Calculations on Mo2C in P-3m1 with DFT-HSE06 yield a volume of the conventional unit cell of 36.74 Å³ and a number of formula units Z of 1. Calculations on Hf2RhNiCu2Al2 in P-4m2 with DFT-r2SCAN yield a volume of the conventional unit cell (8 atoms) of 117.3 Å³. Calculations on Cs3U2SCl10 in I4/mmm with r²SCAN+U yield a unit cell volume of 1180 Å³, a number of atoms in the cell of 32 and a volume per atom of 36.87 Å³. With DFT-PBE, we obtain for D022 tantalum trialuminide a cell volume V (8 atoms) of 127.9 Å³. Calculations on vanadium cobalt silicide (VCoSi) in F-43m with DFT-PBE yield a unit cell volume (Z = 4) of 159.1 Å³. With MS-PBEl, we obtain for intermetallic WCu4Al in Cmmm a conventional cell volume of 151.9 Å³ and a number of atoms in the cell of 12. Calculations on WVC in I-4m2 with DFT-PBEsol yield a unit cell volume (12 atoms) of 139.5 Å³ and a volume per atom of 11.62 Å³. Calculations on cadmium tin arsenide (CdSn2As2) in P4/mmm with r²SCAN+rVV10 yield a conventional cell volume (5 atoms) of 124.2 Å³. Calculations on SrHfSb2S2 in P4mm with DFT-r2SCAN yield a cell volume of 146.0 Å³ and a number of atoms in the cell of 6. Calculations on copper tantalum sulfide (CuTaS3) in Pnma with DFT-r2SCAN yield a volume of the unit cell of 398.2 Å³ and a number of formula units Z of 4. Calculations on indium aluminum phosphide (InAlP2) in P3m1 with PET-OMat-S (machine-learned potential) yield a volume of the unit cell of 93.98 Å³ and a number of formula units Z of 1. Calculations on ZnPo in F-43m with r²SCAN+rVV10 yield a unit-cell volume of 248.6 Å³, a number of atoms in the cell of 8 and a volume per atom of 31.07 Å³. With DFT-r2SCAN, we obtain for intermetallic NiZn4Cu2 in I4/mmm a unit-cell volume of 187.9 Å³ and a number of atoms in the cell of 14. With DFT-PBEsol, we obtain for LaOs2Ga2C in P4/mmm a unit cell volume of 95.01 Å³ and a number of atoms in the cell of 6. Calculations on intermetallic Mg2Pd3In in P-3m1 with DFT-r2SCAN yield a conventional cell volume of 97.86 Å³ and a number of formula units Z of 1. Calculations on Cs3PS3 in R3m with DFT-HSE06 yield a unit cell volume (hexagonal axes, 21 atoms) of 745.6 Å³.